Computed values

BaHfSb₂ (C2/m)
functional: DFT (PBEsol)
unit-cell volume (8 atoms): 247.0 Å³

YTa₂N₄ (Cmcm)
functional: DFT (r2SCAN)
unit-cell volume (Z = 4): 326.8 Å³

xenotime yttrium phosphate
functional: DFT (LDA)
unit-cell volume (24 atoms): 276.1 Å³

TaVAu₆ (Cmmm)
functional: DFT (PBEsol)
unit-cell volume (16 atoms): 266.4 Å³

Ga₄TeSe₃ (Cm)
functional: r2SCAN+rVV10
unit-cell volume (32 atoms): 835.2 Å³

ScY2InO6 (R3)
functional: MACE-MPA-0 (machine-learned potential)
unit-cell volume (hexagonal axes, Z = 3): 410.7 Å³

LaLu₂In₃ (P4/mmm)
functional: PET-OMat-S (machine-learned potential)
unit-cell volume: 162.4 Å³
number of formula units Z: 1
volume per atom: 27.06 Å³

YRu₃AlAs (P-6m2)
functional: PET-OMat-S (machine-learned potential)
unit-cell volume: 102.2 Å³
number of formula units Z: 1

CaMnZn2 (P4/nmm)
functional: MACE-MPA-0 (machine-learned potential)
remark: doubtful: it relaxed to a cell whose proportions differ from the given one's by over 8%
unit-cell volume: 167.9 Å³
number of formula units Z: 2
volume per atom: 20.99 Å³

TaTe2Cl2 (P-1)
functional: r2SCAN+rVV10
unit-cell volume: 267.5 Å³
number of atoms in the cell: 10
volume per atom: 26.75 Å³

RuCu3Al3 (R3m)
functional: DFT (PBEsol)
unit-cell volume (hexagonal axes): 279.9 Å³
number of formula units Z: 3
volume per atom: 13.33 Å³

B1 yttrium nitride
functional: PET-OMat-S (machine-learned potential)
unit-cell volume: 117.9 Å³
number of formula units Z: 4

Ir₄InBi₁₂ (Im-3)
functional: r2SCAN+rVV10
unit-cell volume (Z = 2): 921.1 Å³
volume per atom: 27.09 Å³

C₂H₈MnN₁₀ (P2₁)
functional: r2SCAN+rVV10
unit-cell volume (42 atoms): 415.4 Å³

YPt₂Cu (P4/mmm)
functional: N12
unit-cell volume: 65.86 Å³
number of atoms in the cell: 4
volume per atom: 16.46 Å³

CaRhGeSi₂ (I4mm)
functional: hybrid DFT (HSE06)
unit-cell volume (Z = 2): 176.9 Å³

TiWRu₂ (P4/mmm)
functional: DFT (PBE)
unit-cell volume (Z = 1): 59.31 Å³

CuAg2C3N3S3 (Cm)
functional: DFT (r2SCAN)
unit-cell volume: 492.5 Å³
number of formula units Z: 2

Ag₂W₅S₁₂ (P2)
functional: r2SCAN+rVV10
unit-cell volume (Z = 1): 417.1 Å³

Co₂Ti₄Si₂Ge₃ (Ibam)
functional: DFT (PBE)
unit-cell volume (44 atoms): 625.7 Å³

Zr2Pd9In (I4mm)
functional: DFT (r2SCAN)
unit-cell volume: 385.0 Å³
number of formula units Z: 2

inverse spinel cadmium stannate (Imma)
functional: r2SCAN+D3(BJ)-ATM
unit-cell volume (Z = 4): 389.3 Å³
volume per atom: 13.90 Å³

defect chalcopyrite CdIn2Te4 (I-4)
functional: DFT (LDA)
unit-cell volume: 460.8 Å³
number of atoms in the cell: 14

CaPd₂Ag (P4/mmm)
functional: DFT (r2SCAN)
unit-cell volume (Z = 1): 70.96 Å³